First-principles data

beta-WB; r2SCAN, with independent particles; k (film, λ = 365 nm): 2.50; real part of the film's complex refractive index at 365 nm: 2.22
AgCuHgGeS₄ (I-4), F substitutional on S (F_{S}), in the growth regime where the defect forms most readily; r2SCAN with HSE06 band edges; defect formation energy at the valence band maximum (q = +1): 0.14 eV; defect formation energy at the valence band maximum (q = 0): 1.17 eV; defect formation energy at the valence band maximum (q = -1): 2.63 eV
ZnSc6Se5 (C2/m); r2SCAN; EFG Vzz (Zn): 0.41 ×10²¹ V/m²; Zn quadrupolar asymmetry parameter ηQ: 0.74; absolute value of eQV_zz/h at the zinc nucleus: 1.21 MHz; Zn NQR frequency ν_NQR (highest line): 0.334 MHz
Ag₃V₄O₁₂ (P1); r2SCAN+U; maximum local magnetic moment: 0.36 μ_B; saturation magnetisation μ_0M_s: 0.00 T; FM stabilisation energy against the most favourable competing order: -1 meV per magnetic atom